Calculated properties

compound, symmetry, theory, remark, result
1T-palladium diselenide, P-3m1, DFT-r2SCAN, -, cell volume V (Z = 1) 61.53 Å³
Y3ZnIn2Al3, P-62m, DFT (LDA), -, cell volume V (9 atoms) 188.5 Å³
Mn3SnC, Pm-3m, DFT-r2SCAN, doubtful, cell volume V 71.28 Å³; number of formula units Z 1
CsPbICl2, P4/mmm, DFT-r2SCAN, -, cell volume V (Z = 1) 206.7 Å³
Ag3Cu, I4/mmm, PET-MAD-S 1.6 (machine-learned potential), -, cell volume V (8 atoms) 127.7 Å³
sodium trihydrogen selenite, P21/c, HSEsol, -, cell volume V 280.6 Å³; number of formula units Z 2
PdMn8, I4/mmm, DFT-r2SCAN, -, cell volume V (18 atoms) 197.7 Å³
LiSc2Ir, Fm-3m, DFT-r2SCAN, -, cell volume V 277.1 Å³; number of formula units Z 4
CaCuGeH, P-6m2, DFT-PBE, -, cell volume V (Z = 1) 59.88 Å³
AgTe2, C2/m, r2SCAN+rVV10, -, cell volume V 163.4 Å³; number of atoms in the cell 6
BaLaTi2O6, P4/mmm, DFT-PBE, -, cell volume V 126.7 Å³; number of formula units Z 1; volume per atom 12.67 Å³
WRu2Si, P4/mmm, DFT (LDA), -, cell volume V (Z = 1) 52.76 Å³